Simulation summary

Ti2Ca3O7 in Cmc2_1, #36, Al at the Ti position (AlTi)
functional: r2SCAN with HSE06 band edges
(0/-) level relative to the valence band maximum: 0.97 eV
(0/-) level's depth below the conduction band minimum: 3.09 eV

BiAlNi2Ti2 in I-42d, #122, Bi vacancy (VBi)
functional: r2SCAN with HSE06 band edges
(+/0) level relative to the valence band maximum: 0.46 eV
(+/0) level's depth below the conduction band minimum: 0.20 eV

MgZnSe2 in Pmc21, Al on Mg's site
functional: r2SCAN+rVV10 with HSE06 band edges
(+/0) level relative to the valence band maximum: 2.96 eV
(+/0) level's depth below the conduction band minimum: 0.04 eV

ordered Ga1.5Al0.5O3 in R-3, #148, Ga vacancy (VGa), on the 6c site with fractional coordinates (0, 0, 0.32)
functional: HSE06
(2-/3-) level relative to the valence band maximum: 1.93 eV
(2-/3-) level's depth below the conduction band minimum: 3.36 eV

hafnium(IV) silicate in I4_1/amd, #141, B–Ti defect pair (BSi–TiHf)
functional: r2SCAN
(0/-) level relative to the valence band maximum: 0.42 eV
(-/2-) level relative to the valence band maximum: 3.89 eV
(2-/3-) level relative to the valence band maximum: 5.69 eV

melt-quenched amorphous Si40N40O20 (at.%), interstitial H (H_i), mean value for the sites sampled
functional: HSE06
remark: this method failed its lab check in oxides; a learned potential made the glass; the carrier often lies away from the defect
(+/0) level relative to the valence band maximum: 3.31 eV
(+/0) level's depth below the conduction band minimum: 1.37 eV

TlVO9S2 in P2_12_12_1, #19, O vacancy (Vac_O), Wyckoff site 4a, x = 0.05, y = 0.59, z = 0.36
functional: HSE06
remark: further charges may be stable
(2+/+) level relative to the valence band maximum: 1.49 eV
(2+/+) level's depth below the conduction band minimum: 1.23 eV

SnHfO4 in Cmmm, #65, Al at the Hf position (AlHf)
functional: HSE06
remark: further charges may be stable
(0/-) level relative to the valence band maximum: 0.70 eV
(0/-) level's depth below the conduction band minimum: 3.41 eV

La3AgSiS7 in P63, Mg on La's site
functional: r2SCAN with HSE06 band edges
remark: further charges may be stable
(+/-) level relative to the valence band maximum: 0.62 eV
(+/-) level's depth below the conduction band minimum: 2.18 eV

GaPt2Zr2Sb in I-42d, #122, N at the Sb position (NSb)
functional: HSE06
(0/-) level relative to the valence band maximum: 0.79 eV
(0/-) level's depth below the conduction band minimum: 0.61 eV
(-/2-) level relative to the valence band maximum: 1.10 eV
(-/2-) level's depth below the conduction band minimum: 0.30 eV
(2-/3-) level relative to the valence band maximum: 1.21 eV
(2-/3-) level's depth below the conduction band minimum: 0.19 eV

melt-quenched amorphous Al25Si12.5O62.5 (at.%), P at the Si position (PSi), mean value for the sites sampled
functional: r2SCAN
remark: the same calculation in HSE06 failed its lab check; a learned potential made the glass
(+/0) level relative to the valence band maximum: 3.94 eV
(0/-) level relative to the valence band maximum: 2.37 eV
(+/-) level relative to the valence band maximum: 3.15 eV

Ba2Si in Pnma, C on Si's site
functional: DD-RSH-CAM
remark: further charges may be stable
(2+/+) level relative to the valence band maximum: 0.01 eV
(2+/+) level's depth below the conduction band minimum: 0.17 eV

Zn2HgS3 in Fdd2, #43, Li at the Hg position (LiHg)
functional: r2SCAN with HSE06 band edges
remark: further charges may be stable
(+/-) level relative to the valence band maximum: 0.14 eV
(+/-) level's depth below the conduction band minimum: 1.96 eV

lead zirconate titanate 50/50 in R3m, #160, Cu at the Ti position (CuTi)
functional: HSE06
(+/-) level relative to the valence band maximum: 0.29 eV
(+/-) level's depth below the conduction band minimum: 3.61 eV
(-/2-) level relative to the valence band maximum: 0.82 eV
(-/2-) level's depth below the conduction band minimum: 3.08 eV
(2-/3-) level relative to the valence band maximum: 2.59 eV
(2-/3-) level's depth below the conduction band minimum: 1.31 eV

TaSnO3 in C2, #5, F at the O position (FO), on the 4c site with fractional coordinates (0.15, 0.63, 0.34)
functional: HSE06
remark: further charges may be stable
(+/0) level relative to the valence band maximum: 0.06 eV
(+/0) level's depth below the conduction band minimum: 0.00 eV

corundum (aluminum(III) oxide), F–F defect pair (FO–FO)
functional: PBE0
(2+/0) level relative to the valence band maximum: 6.99 eV
(0/2-) level relative to the valence band maximum: 8.12 eV